First-principles data

Calculations on Zn2GeBr6 (space group C2/c) with r2SCAN+rVV10 yield an energy above the hull (EAH) of 39 meV per atom, a cohesive energy of 2.64 eV per atom and a mass density of 4.29 g/cm3.